Formula  Symmetry  System  Method  Remark  Result
Ba3Mg2Sb4  C2/m  holes  r2SCAN + spin-orbit coupling  The undoped crystal's own electrons and holes change the coefficient by 10 μV/K or more up to 10²⁰ per cm³ at 300 K, up to 10²⁰ at 600 K and up to 10²⁰ at 900 K, and the second set's often at heavier doping and lower temperature too. Those values, of which some even have their sign reversed, hang on the overlap, and on giving electrons and holes the same relaxation time. r2SCAN can close a real gap. HSE06 gives these bands no gap  Seebeck coefficient α for a doping density of 1e+18/cm³ at 600 K -21 uV/K; Seebeck coefficient α for a doping density of 1e+19/cm³ at 600 K -18 uV/K; Seebeck coefficient α for a doping density of 1e+20/cm³ at 600 K 12 uV/K
TiTaW2  Pmmm  -  DFT (LDA)  -  N(E) within ~0.2 eV of EF 1.189 states/eV per atom; average Fermi velocity 4.635 10⁵ m/s
Ta7W  R-3m  -  DFT (r2SCAN)  -  reflectivity (450 nm) 45 %; reflectivity (550 nm) 41 %; reflectivity (633 nm) 45 %; reflectivity (650 nm) 49 %
CaPdSn6  Amm2  -  DFT (r2SCAN)  -  plasma frequency 5.06 eV; vF,rms 7.80 ×10⁵ m/s; bulk resistivity × electron mean free path 16.0 ×10⁻¹⁶ Ω m²; ωp,min 4.12 eV; maximum plasma frequency 5.80 eV; best-axis ρλ 12.7 ×10⁻¹⁶ Ω m²